Simulation summary

| compound | space group | method | unit cell volume (8 atoms) [Å³] |
|---|---|---|---|
| lanthanum iridium gallium nitride (LaIrGaN) | P4/nmm, No. 129 | DFT (r2SCAN) | 139.8 |
| nickel selenide | Fm-3m, No. 225 | DFT (LDA) | 114.4 |